DFT (r2SCAN) run on Sr3CaAl8 [P3m1] finished: position of the reflectivity dip = 520 nm, R_min at the reflectivity dip = 55 %
r²SCAN shifted to the HSE06 gap run on cubic CsBe2H5 [P4_132, cubic] finished: direct absorption edge (α = 10 μm⁻¹) = 6.64 eV, direct absorption coefficient at 589 nm = 0.00 per μm, ideal PCE at 0.5 μm absorber thickness (direct transitions only) = 0.0 %
hybrid DFT (HSE06) run on hexagonal TaNb3S6 [P6_322, hexagonal] finished: computed smallest direct band-gap energy E_g,dir = 0.99 eV
DFT (r2SCAN) run on tetragonal AgAl3As2Se2 [P-4m2, tetragonal] finished: lowest optical phonon frequency at Γ (imaginary shown as negative) = 37.58 cm⁻¹, average lattice thermal conductivity at room temperature = 2.811 W/(m K), lattice thermal conductivity perpendicular to the c axis at room temperature = 3.740 W/(m K), average κ_L at room temperature (isotopically pure) = 2.830 W/(m K)
DFT (r2SCAN) run on SmTiPt6 [P4/mmm], (112) surface, slab: large finished: E_ads of OH (r2SCAN) = -0.76 eV, E_ads of OOH (r2SCAN) = 2.63 eV, r2SCAN adsorption energy difference (OH minus OOH) = -3.39 eV
r²SCAN+U run on monoclinic NaSrCrF6 [P2_1/c, monoclinic] finished: B/G ratio = 2.11, speed of sound (longitudinal) = 4.81 km/s, transverse speed of sound = 2.59 km/s, average sound velocity = 2.89 km/s, θ_D = 360 K, κ_ph,min = 0.97 W/(m K)
hybrid DFT (HSE06) run on Ca3ZnO4 [Cm] finished: ΔH_f = -2.50 eV atom⁻¹
HSE06+D3 run on C2BrNO [P-1], at 1.5 GPa finished: computed min. direct gap = 4.145 eV
DFT (r2SCAN) run on Zn4As2IBr [I-4], -1.6% biaxial strain in the (100) plane finished: lowest optical phonon frequency at Γ (imaginary shown as negative) = 30.99 cm⁻¹, mean clamped-ion dielectric constant = 6.683, n_∞ (orientational average) = 2.585
hybrid DFT (HSE06) run on monoclinic Y4TeSe5 [C2/m, monoclinic] finished: computed smallest direct band-gap energy E_g,dir = 0.83 eV, computed electronic band gap E_g with SOC included = 0.72 eV, computed SOC-corrected minimum direct gap = 0.72 eV
isotropic Eliashberg theory in r²SCAN run on Zr3Nb2Os3 [P63/mcm] finished: superconducting critical temperature T_c (isotropic Migdal–Eliashberg, r2SCAN) = 3.1 K
DFT (r2SCAN) run on (11-20) hexagonal YbPdPb surface [P-62m, hexagonal], outermost layer Pd (out of 3 Pd), subsurface 2 Pb finished: electron work function = 4.24 eV
MACE-MPA-0+D3(BJ) (machine-learned potential) run on NaCd2AlTe4 [I-42m] (remark: doubtful: it relaxed to a cell whose proportions differ from the given one's by over 8%) finished: lowest optical phonon frequency at Γ (imaginary shown as negative) = 27.92 cm⁻¹
DFT (r2SCAN) run on cubic IrPdIn2 [Fm-3m, cubic] finished: V/N = 17.1 Å³/atom
hybrid DFT (HSE06) run on NaAg2InCl6 [R3] finished: computed smallest direct band-gap energy E_g,dir = 3.47 eV, computed electronic band gap E_g with SOC included = 3.41 eV
r²SCAN with HSE06 band edges run on B1 aluminium nitride, N self-interstitial (N_{i}) finished: 300 K emission peak width (FWHM) for capture of a CBM electron by the 0 charge state = 0.81 eV
r²SCAN+U run on Rb3CeV2O8 [P-3m1] finished: m_e* (DOS) = 2.0 m_0, CB effective density of states at room temperature = 6.9e+19 cm^-3, energy of the next same-spin conduction band above the lowest conduction band = 0.00 eV, ΔE from CBM to opposite-spin CBM = 0.04 eV, density of states effective mass of holes = 26 m_0, effective density of states for holes at room temperature = 3.4e+21 cm^-3
DFT (r2SCAN) run on orthorhombic MgRh3In2 [Cmmm, orthorhombic] finished: unscreened plasma frequency = 4.47 eV, rms Fermi velocity ⟨v_F²⟩^(1/2) = 6.73 ×10⁵ m/s, bulk resistivity × electron mean free path = 19.8 ×10⁻¹⁶ Ω m², lowest plasma frequency ω_p = 4.44 eV, largest principal plasma frequency = 4.53 eV, product of bulk resistivity and mean free path (ρ_0λ) along the optimal axis = 19.1 ×10⁻¹⁶ Ω m²
r²SCAN+rVV10 run on TlZnAsSe3 [P21/m] finished: electric field gradient (EFG) V_zz at arsenic nuclei = -7.41 ×10²¹ V/m², EFG asymmetry parameter η at the As site = 0.18, absolute value of the nuclear quadrupole coupling constant of arsenic = 55.7 MHz, As NQR frequency ν_NQR (highest line) = 28.0 MHz
r²SCAN+rVV10 with HSE06 band edges run on SnPO3F [P21/c], Li on Sn's site, in the growth that favours it most (remark: further charges may be stable) finished: defect formation energy at mid-gap = 0.74 eV
revTPSS run on huanzalaite (magnesium wolframate) finished: isotropic shear modulus = 65.3 GPa, aggregate Young's modulus = 170 GPa, Poisson's ratio of a randomly oriented polycrystal = 0.301, elastic stiffness c11 = 218 GPa, elastic stiffness c12 = 98.4 GPa, elastic stiffness c13 = 99.5 GPa
DFT (r2SCAN) run on tetragonal Y2HfAlN [P4/mmm, tetragonal] finished: ΔH_f = -0.94 eV atom⁻¹
r²SCAN+rVV10 run on Na3Bi2CrSe6 [C2/m] finished: saturation magnetisation μ_0M_s = 0.12 T
DFT (r2SCAN) run on orthorhombic PbSi3CGe3 [Pmm2, orthorhombic], +2.4% biaxial strain in the (100) plane finished: longest C–neighbour distance in the first coordination sphere = 1.921 angstrom, out-of-plane strain ε_⊥ for the (100) orientation = -0.924 %
DFT (r2SCAN) run on orthorhombic MoRuP [Pnma, orthorhombic] finished: largest sphere-integrated spin magnetic moment = 0.49 μB, avg. spin splitting (VBM − 1 eV to VBM) = 0.044 eV, average spin splitting in the lowest 1 eV of unoccupied states = 0.035 eV, largest transport spin polarization = 15 %
HSE06 with spin–orbit coupling run on AlAs1−xPx (x = 0.1875)/AlxGa1−xAs (x = 0.4375) heterostructure, strained to GaAs (110) finished: CBO (Al0.4375Ga0.5625As relative to AlAs0.8125P0.1875) = 0.346 eV, VBO (AlAs0.8125P0.1875 relative to Al0.4375Ga0.5625As) = -0.411 eV, computed energy gap of AlAs0.8125P0.1875 = 1.986 eV, computed energy gap of Al0.4375Ga0.5625As = 1.921 eV
DFT (r2SCAN) run on orthorhombic Ba3Pd3Zn8 [Immm, orthorhombic] finished: Ba 5d PDOS at E_F (states/eV/Ba atom) = 0.75, Pd 4d PDOS at E_F (states/eV/Pd atom) = 0.14, Zn 3d PDOS at E_F (states/eV/Zn atom) = 0.007
r²SCAN+rVV10 run on monoclinic K3Ag3Nb2S8 [C2/c, monoclinic] finished: distance to the convex hull = 0.0 meV atom⁻¹, atomisation energy per atom = 4.16 eV atom⁻¹, volumetric mass density = 3.42 g/cm³
DFT (r2SCAN) run on YCoSi2 [Cmcm], (100) surface, no spin finished: surface energy = 1.77 J/m2
DFT (r2SCAN) run on tetragonal ScPd4ZnGa2 [I-4m2, tetragonal] finished: ΔH_f = -0.74 eV atom⁻¹
r²SCAN with spin–orbit coupling run on tetragonal Ag3CuIn4Te8 [P-4, tetragonal], conduction-band electrons (remark: The undoped crystal's own electrons and holes change the coefficient by 10 μV/K or more up to 10¹⁸ per cm³ at 600 K and up to 10¹⁸ at 900 K, and the second set's often at heavier doping and lower temperature too. Those values hang on the gap, and on giving electrons and holes the same relaxation time. r2SCAN usually makes a gap too narrow. HSE06 gives these bands a gap of 0.77 eV) finished: peak τ-scaled power factor σS²/τ at room temperature = 0.82 ×10¹⁰ W/(m K² s), peak τ-scaled power factor σS²/τ at 600 K = 4.8 ×10¹⁰ W/(m K² s), peak τ-scaled power factor σS²/τ at 900 K = 14 ×10¹⁰ W/(m K² s)
DFT (r2SCAN) run on CrNi2Rh5 [I4/mmm] finished: real part ε_1 of the complex permittivity for 633 nm light = -24, absorptive part ε_2 of the complex permittivity for 633 nm light = 36